First-principles data

[r2SCAN+U] monoclinic Cs6Cr2O7 (cesium chromium oxide) (space group No. 14): ΔEf = -1.89 eV per atom
[r2SCAN+rVV10] monoclinic ZrNb2Te6 (zirconium niobium telluride) (space group No. 12): ΔEf = -0.66 eV per atom
[HSE06 hybrid DFT] tetragonal Sr2HfTiO6 (strontium hafnium titanium oxide) (space group No. 87): ΔEf = -3.43 eV per atom
[r2SCAN meta-GGA] hexagonal Ti3C2O (space group No. 194): ΔEf = -1.63 eV per atom